Computed values

At the r2SCAN+U level, Na2InPuI6 (space group R3) shows a V/N of 42.4 Å³ per atom.
At the r2SCAN meta-GGA level, VS (space group Cmcm) (at 600 K) shows a median free path of the heat carriers of 21 nm, a median heat-carrier speed of 3.6 km/s and a median phonon lifetime (heat-carrying modes) of 5.3 ps.
At the r2SCAN+rVV10 level, AuGaTiS4 (space group P63mc) shows a V/N of 20.1 Å³ per atom.
At the r2SCAN + SOC level, p-type conduction in La2Ti2SiO9 (space group C2/m) shows a maximum power factor divided by relaxation time at 300 K of 8.0 ×10¹⁰ W/(m K² s), a maximum power factor divided by relaxation time at 600 K of 12 ×10¹⁰ W/(m K² s) and a maximum power factor divided by relaxation time at 900 K of 13 ×10¹⁰ W/(m K² s).
According to r2SCAN meta-GGA, Ti3B4 (space group Immm) has a mean force-constant self-term for Ti of 266 N/m and a mean force-constant self-term for B of 256 N/m.
According to r2SCAN+rVV10, Cs3LiTh2Se6 (space group C2/m) has a V/N of 33.7 Å³ per atom.
According to r2SCAN meta-GGA, BeMg2SeTe2 (space group Imm2) (+2.4% (010) biaxial strain) has a V/N of 28.2 Å³ per atom.
According to r2SCAN + SOC, orthorhombic iron(II) disulfide (remark: The undoped crystal's own electrons and holes change the coefficient by 10 μV/K or more up to 10¹⁸ per cm³ at 900 K, and the second set's often at heavier doping and lower temperature too. Those values hang on the gap, and on giving electrons and holes the same relaxation time. r2SCAN usually makes a gap too narrow. HSE06 gives these bands a gap of 2.23 eV) has a 600 K conductivity-to-relaxation-time ratio (undoped) of 4.7e-05 ×10¹⁸ per Ω m s and a 900 K conductivity-to-relaxation-time ratio (undoped) of 0.0081 ×10¹⁸ per Ω m s.